First-principles data

Task: estimate the DFT-LDA result for Pb substituting for Ga (site 1 of 2) in InCu3Ga4O8 in Pmm2 (1 in 8) (remark: doubtful: it includes the strain energy of another functional's geometry).
Answer: substitution energy E_sub 4.37 eV

Q: What does HSE give for a Ge_As center in Th3P4-type Pa3As4 (1 in 16) (remark: doubtful: it includes the strain energy of another functional's geometry)?
A: The substitution energy E_sub is 1.07 eV.

Task: estimate the r²SCAN+D3(BJ) result for a vanadium-on-bismuth substitution (3-fold site) in laitakarite (Bi4Se3) (1 in 16).
Answer: substitution energy E_sub 1.72 eV

Task: estimate the r²SCAN result for a S_Te center in trigonal Cd2SeTe in #156 (1 in 9).
Answer: substitution energy E_sub -0.54 eV

Task: estimate the r²SCAN result for a Hf_Ca center in monoclinic CaWO4 in #15 (1 in 4) (remark: doubtful: the run may have ended in a false, metastable or unconverged electronic or spin state).
Answer: substitution energy E_sub 2.10 eV

Task: estimate the PET-OMat-S (machine-learned potential) result for Mo substituting for Ti in HfTiMn4 in F-43m (1 in 4).
Answer: substitution energy E_sub 0.94 eV

Q: What does HSE give for a Li_Ru center in orthorhombic RuB2 in #59 (1 in 8)?
A: The substitution energy E_sub is 2.76 eV.

Task: estimate the r²SCAN result for a Mo_Nb center in cubic NbV2 in #227 (1 in 8).
Answer: substitution energy E_sub -0.03 eV

Task: estimate the DFT-LDA result for a P_Se center (next to 1 Cu) in orthorhombic CsLa2CuSe4 in #63 (1 in 16) (remark: doubtful: it includes the strain energy of another functional's geometry).
Answer: substitution energy E_sub 2.25 eV

Task: estimate the HSE result for Sc substituting for Zn in wurtzite ZnTe in P63mc (1 in 18) (remark: doubtful: it includes the strain energy of another functional's geometry).
Answer: substitution energy E_sub 0.02 eV

Q: What does HSE06+D3(BJ) give for a Te_S center (site 7 of 8) in trigonal HfNbSn2S8 in #156 (1 in 24) (remark: doubtful: the cells may differ in a second way, such as a distortion that only some of them made, so their differences needn't come from the stated change)?
A: The substitution energy E_sub is 1.20 eV.

Q: What does GGA-PBEsol give for a Sb_Sn center in orthorhombic MgCd3Sn2O8 in #44 (1 in 4)?
A: The substitution energy E_sub is 1.21 eV.

Task: estimate the SevenNet-l3i5 (machine-learned potential) result for a Ta_Hf center in tetragonal Hf2Ge in #140 (1 in 16).
Answer: substitution energy E_sub 0.56 eV

Q: What does GGA-PBEsol give for a Sr_Ca center in hexagonal CaRh3Sn2 in #183 (1 in 6)?
A: The substitution energy E_sub is 0.06 eV.

Task: estimate the r²SCAN+D3(BJ)-ATM result for an Ir_Mg center in double perovskite MgLa2GeO6 (1 in 4).
Answer: substitution energy E_sub 8.23 eV

Task: estimate the TPSS result for a Cl_Te center (next to 3 Sb) in trigonal GeBi2Sb2Te7 in #164 (1 in 21) (remark: doubtful: it includes the strain energy of another functional's geometry).
Answer: substitution energy E_sub -0.09 eV

Q: What does TM give for an Ag_Mg center in cubic MgPtCu4 in #216 (1 in 4) (remark: doubtful: the cell isn't fully relaxed)?
A: The substitution energy E_sub is 0.98 eV.

Q: What does HSE give for a Ta_La center in T′-La2CuO4 (1 in 10) (remark: doubtful: it includes the strain energy of another functional's geometry)?
A: The substitution energy E_sub is -0.45 eV.

Task: estimate the GGA-PBEsol result for an As_Ge center (next to 2 Ge, 3 Si, 3 Ti and 2 Zr) in monoclinic ZrTi3Ge3Si5 in #3 (1 in 9).
Answer: substitution energy E_sub -0.43 eV

Task: estimate the GGA-PBEsol result for Se substituting for Br in Cs2SnBr2Cl4 in I4/mmm (1 in 8).
Answer: substitution energy E_sub 2.51 eV

Task: estimate the r²SCAN result for an As_Se center (next to 4 Cu) in orthorhombic Cu4TeSe5 in #59 (1 in 20).
Answer: substitution energy E_sub 0.83 eV

Q: What does r²SCAN+rVV10 give for a Mn_Li center (site 1 of 3) in rhombohedral Li7TaO6 in #146 (1 in 14)?
A: The substitution energy E_sub is 3.36 eV.

Q: What does HSE give for a N_C center (next to 3 Si and 1 Ti) in trigonal NbTi2Si2C5 in #156 (1 in 15)?
A: The substitution energy E_sub is -1.10 eV.

Task: estimate the HSE06+D3(BJ) result for a Bi_Te center (site 4 of 4) in monoclinic Ga8Te4SeS3 in #6 (1 in 8) (remark: doubtful).
Answer: substitution energy E_sub 1.66 eV

Q: What does SevenNet-l3i5 (machine-learned potential) give for a Ga_Al center in tetragonal ZnAl2Te4 in #111 (1 in 8)?
A: The substitution energy E_sub is 0.35 eV.

Task: estimate the optB88-vdW result for a Bi_Se center in tetradymite-type Sb2SeTe2 (1 in 7).
Answer: substitution energy E_sub 1.58 eV

Task: estimate the GGA-PBEsol result for a Bi_Se center in tetragonal ZnGa2Se4 in #111 (1 in 16).
Answer: substitution energy E_sub 2.13 eV

Task: estimate the GGA-PBEsol result for a Co_Pt center (next to 6 Zn) in orthorhombic La2Pt5Zn5 in #47 (1 in 10).
Answer: substitution energy E_sub 1.68 eV

Q: What does r²SCAN give for a Sb_As center in scheelite-type LaAsO4 (1 in 10) (remark: doubtful: the cell isn't fully relaxed)?
A: The substitution energy E_sub is 0.60 eV.

Q: What does GGA-PBEsol give for Mn substituting for Hf in HfTiP in P31m (1 in 9)?
A: The substitution energy E_sub is 2.15 eV.

Q: What does OFR2 give for an Au_Co center in monoclinic CoPd3Si4 in #6 (1 in 4) (remark: doubtful: it includes the strain energy of another functional's geometry)?
A: The substitution energy E_sub is 1.46 eV.

Q: What does HSE give for a Zn_Pd center in cubic WPd12 in #204 (1 in 24)?
A: The substitution energy E_sub is -1.37 eV.